Computed values

Task: estimate the r2SCAN meta-GGA result for the AuGa/SiO2 interface (remark: a learned potential made the glass).
Answer: effective work function of the metal on the dielectric 4.344 eV, metal work function after separation from the dielectric 4.547 eV and unrelaxed W_sep 0.144 J/m2